C15H18N2O (P-1) by r2SCAN+rVV10 => formation enthalpy -0.11 eV per atom
Lu2AsO2 (I4/mmm) by SevenNet-0 (machine-learned potential) => formation enthalpy -2.74 eV per atom